PBEsol gives Pt2NiAg (space group P4/mmm) a volume of the conventional unit cell (Z = 1) of 57.12 Å³.

r2SCAN predicts that AuP<sub>2</sub>O<sub>6</sub> (space group C2/c) has a cell volume V (36 atoms) of 518.0 Å³ and a volume per atom of 14.39 Å³.

HSE06 gives intermetallic Ti₄Co₃IrBi₄ (space group P4̄3m, #215) a cell volume of 218.7 Å³, a number of formula units Z of 1 and a volume per atom of 18.22 Å³.

LDA predicts that Ca2AsH (space group P-3m1) has a unit cell volume (Z = 1) of 93.03 Å³.

r2SCAN+rVV10 predicts that BaCaCdAs2 (space group Cmc21) has a cell volume V of 559.7 Å³, a number of atoms in the cell of 20 and a volume per atom of 27.99 Å³.

r2SCAN predicts that Ge3Si3N8 (space group Imm2) has a unit cell volume (28 atoms) of 254.1 Å³.

TM predicts that zinc-blende mercury selenide (space group F-43m) has a cell volume (8 atoms) of 234.4 Å³.

r2SCAN predicts that MgSi3 (space group P21/m) has a cell volume (64 atoms) of 1266 Å³.

HSE06 predicts that Li<sub>2</sub>Pb<sub>2</sub>S<sub>3</sub> (space group C2/m) has a unit cell volume (14 atoms) of 325.0 Å³.

SevenNet-0 (machine-learned potential) gives Zn<sub>2</sub>OS (space group I-42d) a unit-cell volume of 253.4 Å³ and a number of atoms in the cell of 16.

r2SCAN+rVV10 predicts that Sn<sub>6</sub>As<sub>2</sub>Se<sub>3</sub>S (space group C2/m) has a cell volume V of 601.2 Å³ and a number of atoms in the cell of 24.

r2SCAN+rVV10 predicts that SnWS<sub>4</sub> (space group R3m) has a volume of the conventional unit cell (hexagonal axes) of 367.6 Å³ and a number of atoms in the cell of 18.

PBEsol predicts that Sr<sub>3</sub>CaPd<sub>4</sub>P<sub>4</sub> (space group Pmm2) has a conventional cell volume of 251.2 Å³ and a number of formula units Z of 1.

PBEsol predicts that TaAu3 (space group Pmmn) has a unit cell volume of 135.2 Å³ and a number of formula units Z of 2.

r2SCAN+rVV10 predicts that LaMg<sub>2</sub>Sb<sub>2</sub> (space group P-3m1) has a unit cell volume (5 atoms) of 143.8 Å³ and a volume per atom of 28.77 Å³.

r2SCAN predicts that B2 IrAl (space group Pm-3m) has a volume of the conventional unit cell of 26.99 Å³ and a number of formula units Z of 1.

r2SCAN+U gives YTiO<sub>3</sub> (space group Cc) a cell volume of 765.0 Å³ and a number of formula units Z of 12.

r2SCAN+rVV10 gives FLiBe (Li<sub>2</sub>BeF<sub>4</sub>) (space group I4/m) a unit cell volume (Z = 8) of 760.5 Å³ and a volume per atom of 13.58 Å³.

PBE+U predicts that CsFePO<sub>4</sub> (space group Pna2<sub>1</sub>) has a cell volume V of 505.7 Å³ and a number of formula units Z of 4.

r2SCAN gives Er<sub>2</sub>Sc<sub>3</sub>S<sub>6</sub> (space group C2/m) a volume of the conventional unit cell of 445.9 Å³, a number of formula units Z of 2 and a volume per atom of 20.27 Å³.

optB88-vdW predicts that Cs3KAu2As2 (space group Pm) has a unit cell volume of 287.5 Å³ and a number of formula units Z of 1.

optPBE-vdW predicts that LaCrF6 (space group Fm-3m) has a volume of the unit cell (Z = 4) of 620.5 Å³.

r2SCAN predicts that YHfN<sub>2</sub> (space group R-3m) has a volume of the unit cell (hexagonal axes) of 154.6 Å³, a number of atoms in the cell of 12 and a volume per atom of 12.88 Å³.

SevenNet-0 (machine-learned potential) gives In2AlN3 (space group Cmc21) a volume of the unit cell (24 atoms) of 337.2 Å³.

rev-vdW-DF2 gives VMoS<sub>3</sub>Se (space group Cm) a cell volume V (Z = 2) of 213.9 Å³ and a volume per atom of 17.83 Å³.

r2SCAN predicts that uranium monosilicide (USi) (space group Pnma) has a unit cell volume (8 atoms) of 150.4 Å³.

r2SCAN predicts that ordered Sc<sub>0.25</sub>In<sub>0.75</sub>N (space group P-43m) has a cell volume (8 atoms) of 122.4 Å³.

SOGGA11 gives thallium tantalum selenide (Tl<sub>3</sub>TaSe<sub>4</sub>) (space group I-43m) a cell volume of 726.3 Å³ and a number of atoms in the cell of 16.

PBE+D3(BJ) predicts that ReSTe (space group R3m) has a unit cell volume (hexagonal axes) of 178.4 Å³ and a number of formula units Z of 3.

PBE gives IrCo2Ni (space group P4/mmm) a volume of the unit cell (Z = 1) of 47.79 Å³.

r2SCAN predicts that Mg<sub>2</sub>SbH (space group P2<sub>1</sub>/m) has a unit-cell volume of 180.3 Å³, a number of atoms in the cell of 8 and a volume per atom of 22.54 Å³.

r2SCAN predicts that RhPTe (space group P2<sub>1</sub>3) has a volume of the unit cell of 222.7 Å³ and a number of atoms in the cell of 12.